When CuNpSe₂ (P2₁/c, monoclinic) is calculated with r2SCAN, the energy of formation is -1.29 eV per atom.
When ordered In₀.₅Sc₀.₅N (P3̄m1, trigonal) is calculated with RPA@r2SCAN, the energy of formation is -0.92 eV per atom.
When CaMg2Cu2Ge2 (R-3m) is calculated with r2SCAN, the mean Bader basin volume (Ca) is 14.5 Å³, the mean Bader basin volume (Mg) is 6.5 Å³, the mean Bader basin volume (Cu) is 20.0 Å³ and the mean Bader basin volume (Ge) is 31.0 Å³.
We ran r2SCAN+rVV10 on C10H5F5Fe (P21/m) and found that its electrons per atom (filled shells, Fe 3d) is 6.7, its band centre from the valence band top (filled shells, Fe 3d) is -0.78 eV, its electrons per atom (filled shells, C 2p) is 2.6, its band centre from the valence band top (filled shells, C 2p) is -5.65 eV, its electrons per atom (filled shells, H 1s) is 0.7 and its band centre from the valence band top (filled shells, H 1s) is -6.70 eV.
When Sr2Rh4SnBi3 (P-4m2) is calculated with r2SCAN, the states at the Fermi level per eV per atom of its element (Sr 4d) is 0.40, the states at the Fermi level per eV per atom of its element (Rh 4d) is 0.63, the states at the Fermi level per eV per atom of its element (Sn 5s) is 0.038, the states at the Fermi level per eV per atom of its element (Sn 5p) is 0.42, the states at the Fermi level per eV per atom of its element (Bi 6s) is 0.035 and the states at the Fermi level per eV per atom of its element (Bi 6p) is 0.40.
We ran PBEsol+DMFT on BaIrRhO₆ (P312, trigonal) (+0.5% uniaxial strain along [0001]) and found that its calculated band gap is 0.00 eV.
When Si replacing Al in aluminum nitride (AlN) (in the growth that favours it most) is calculated with r2SCAN with HSE06 band edges (remark: further charges may be stable), the formation energy with Fermi level in mid gap is -0.29 eV.
We ran r2SCAN on Zr₃O (R3̄c, rhombohedral) and found that its rms displacement along one axis at 298 K (Zr) is 0.067 Å and its rms displacement along one axis at 298 K (O) is 0.071 Å.
When pentacopper silicide (Cu₅Si) (Cm, monoclinic) is calculated with r2SCAN, the interband ε2 (0.5 eV) is 81, the interband ε2 (0.75 eV) is 61, the interband ε2 (1 eV) is 41, the interband ε2 (1.25 eV) is 30, the interband ε2 (1.5 eV) is 23 and the interband ε2 (2 eV) is 16.
When CsTlCd₂Sb₂ (P3̄m1, trigonal) is calculated with MACE-MPA-0 (machine-learned potential), the energy of formation is -0.22 eV per atom.
We ran HSE06 on the Ba₉La₂S₁₂ (101) surface (C2/m, monoclinic) (terminated by 2 S, with Ba₉La₂S₈ beneath, from the bulk band edges) and found that its surface electron affinity is 1.99 eV.
We ran r2SCAN+rVV10 on NaSrBr₂Cl (Cmcm, orthorhombic) and found that its energy above hull is 24 meV/atom, its cohesive energy is 3.79 eV/atom and its density is 3.68 g/cm³.